{"formula": "Au4Hf", "sg": "No. 87", "xc": "r2SCAN", "conventional cell volume [Å³]": 178.2, "number of atoms in the cell": 10}
{"formula": "C5H4NO3PSn", "sg": "No. 14", "xc": "r2SCAN+rVV10", "conventional cell volume [Å³]": 738.6, "number of formula units Z": 4}